r2SCAN run on crystalline Hf3NbN4 electrode on amorphous HfO2, with 4.5 O/nm² at the interface (remark: a learned potential made the glass) finished: work function of the separated electrode = 5.683 eV
r2SCAN run on Cd3Ru on amorphous ZrO2 (remark: a learned potential made the glass) finished: work function of the separated electrode = 3.833 eV, work of separation W_sep without relaxation = 0.572 J m⁻²
r2SCAN run on Ru3W on amorphous HfSiO4 (remark: a learned potential made the glass) finished: work function of the separated electrode = 4.33 eV, work of separation W_sep without relaxation = 1.23 J m⁻²
r2SCAN run on crystalline Be electrode on amorphous HfSiO4, with 4.5 O/nm² at the interface (remark: a learned potential made the glass) finished: work function of the separated electrode = 4.220 eV, work of separation W_sep without relaxation = 2.275 J m⁻²
r2SCAN run on OsTa electrode on amorphous Al2O3 (remark: a learned potential made the glass) finished: work function of the separated electrode = 4.01 eV, work of separation W_sep without relaxation = 2.96 J m⁻²
r2SCAN run on crystalline Zr3HfN4 electrode on amorphous Al2O3, with 4.5 O/nm² at the interface (remark: a learned potential made the glass) finished: work function of the separated electrode = 5.288 eV
r2SCAN run on AlRh electrode on amorphous HfO2 (remark: a learned potential made the glass) finished: work function of the separated electrode = 4.268 eV, work of separation W_sep without relaxation = 1.949 J m⁻²